First-principles data

Compound; Space group; Theory; Remark; Result
orthorhombic Si2S; Cmcm, No. 63; optB86b-vdW; -; net magnetic moment 0.00 μB per formula unit
orthorhombic Co5Ti; Amm2, No. 38; r²SCAN; "doubtful; another spin order may be lower"; magnetic moment per formula unit 6.19 μB